DFT results

| Crystal | Space group | Functional | Result |
|---|---|---|---|
| HfO<sub>8</sub>SiZr<sub>2</sub> | Pmm2 | MACE-MPA-0 (machine-learned potential) | cell volume V 133.4 Å³; number of atoms in the cell 12 |
| AgAl<sub>4</sub>Pt<sub>2</sub>Rh | P4mm | DFT (PBEsol) | cell volume V 115.4 Å³; number of formula units Z 1 |
| S<sub>2</sub>Se<sub>2</sub>Sn<sub>7</sub>Te<sub>3</sub> | R-3m | DFT (PBEsol) | cell volume V (hexagonal axes, Z = 3) 1150 Å³; volume per atom 27.38 Å³ |
| K<sub>3</sub>O<sub>6</sub>Sc<sub>2</sub>Tm | C2/m | r2SCAN meta-GGA | cell volume V 341.0 Å³; number of atoms in the cell 24; volume per atom 14.21 Å³ |
| Br<sub>2</sub>CsK<sub>2</sub>N<sub>2</sub>O<sub>16</sub>Rb | C222 | DFT (PBE) | cell volume V 865.9 Å³; number of formula units Z 2 |
| double perovskite Ba<sub>2</sub>O<sub>6</sub>WZn | - | r2SCAN meta-GGA | cell volume V 536.8 Å³; number of formula units Z 4 |
| Ba6IrO | P-31m | vdW-DF3-opt2 | cell volume V 357.5 Å³; number of atoms in the cell 8 |
| defect chalcopyrite HgGa2S4 | I-4 | revPBE+D3 | cell volume V (Z = 2) 306.3 Å³ |
| cubic O<sub>3</sub>SnSr | Pm-3m | MACE-MPA-0 (machine-learned potential) | cell volume V 69.38 Å³; number of atoms in the cell 5; volume per atom 13.88 Å³ |
| Ag<sub>4</sub>AlCd<sub>4</sub>Ga<sub>3</sub>Se<sub>6</sub>Te<sub>6</sub> | P1 | r2SCAN meta-GGA | cell volume V 695.8 Å³; number of formula units Z 1 |
| rocksalt SY | - | DFT (PBEsol) | cell volume V (8 atoms) 162.8 Å³; volume per atom 20.35 Å³ |
| Ti6Fe7Al16 | Immm | DFT (PBE) | cell volume V (Z = 2) 828.8 Å³ |
| Ag<sub>2</sub>BaF<sub>12</sub> | P-4m2 | PET-MAD-S 1.6+D3(BJ) (machine-learned potential) | cell volume V 239.7 Å³; number of atoms in the cell 15; volume per atom 15.98 Å³ |
| B<sub>2</sub>MgO<sub>4</sub> | C2/c | r2SCAN meta-GGA | cell volume V 218.4 Å³; number of atoms in the cell 28 |
| TiSnS4 | Imma | PET-OMAD-S (machine-learned potential) | cell volume V (24 atoms) 505.3 Å³ |
| Pb<sub>4</sub>Sb<sub>2</sub>Te<sub>7</sub> | R-3m | r2SCAN+rVV10 | cell volume V (hexagonal axes, 39 atoms) 1312 Å³; volume per atom 33.65 Å³ |